Computed values

Formula & Symmetry & Method & Result \\
\hline
intermetallic Sr₅PtBi₃ & P6₃/mcm, #193 & r²SCAN+rVV10 & unit-cell volume (18 atoms) 619.4 Å³ \\
Se & P3121 & LDA & unit-cell volume (3 atoms) 68.34 Å³; volume per atom 22.78 Å³ \\
ZrPtSi (zirconium platinum silicide) & Pnma, #62 & PBEsol & unit-cell volume (12 atoms) 192.7 Å³ \\
Ti₂AuC (titanium gold carbide) & P6₃/mmc, #194 & PET-OMAD-S (machine-learned potential) & unit-cell volume 107.6 Å³; number of formula units Z 2 \\
C₂GeSc₄ & R3m, #160 & rev-vdW-DF2 & unit-cell volume (hexagonal axes) 388.9 Å³; number of formula units Z 3 \\
Cl₂F₃ISi & Cmce, #64 & r²SCAN+D3(BJ) & unit-cell volume (56 atoms) 1262 Å³ \\
VCo & Pm-3m & MEAM (force field) & unit-cell volume (Z = 1) 22.66 Å³; volume per atom 11.33 Å³ \\
Cu₄MnFe₃O₈ (copper manganese iron oxide) & R3̄m, #166 & PBE+U & unit-cell volume (hexagonal axes) 570.7 Å³; number of formula units Z 3 \\
Mo₂Se₄Te₂W & P6̄m2, #187 & rev-vdW-DF2 & unit-cell volume 204.5 Å³; number of formula units Z 1 \\
rubidium diuranate (Rb₂U₂O₇) & P2₁/c, #14 & r2SCAN & unit-cell volume (22 atoms) 393.1 Å³ \\
Ac₂MgS₄ (actinium magnesium sulfide) & Pnma, #62 & HSE06 & unit-cell volume 858.5 Å³; number of atoms in the cell 28 \\
ScTi₃S₆ (scandium titanium sulfide) & P1̄, #2 & r2SCAN & unit-cell volume 192.2 Å³; number of formula units Z 1; volume per atom 19.22 Å³ \\
La₂Ir₄PdGe₃ (lanthanum iridium palladium germanide) & P4̄m2, #115 & r2SCAN & unit-cell volume 188.0 Å³; number of formula units Z 1 \\
In₃GaAl₂N₆ (indium gallium aluminum nitride) & P3m1, #156 & PBEsol & unit-cell volume 313.7 Å³; number of atoms in the cell 24 \\
intermetallic Ag₃Cu₃Sn₂ & Pmm2, #25 & PBEsol & unit-cell volume (8 atoms) 129.0 Å³ \\
intermetallic LiPt₂ & R3̄m, #166 & rev-vdW-DF2 & unit-cell volume (hexagonal axes) 130.0 Å³; number of atoms in the cell 9 \\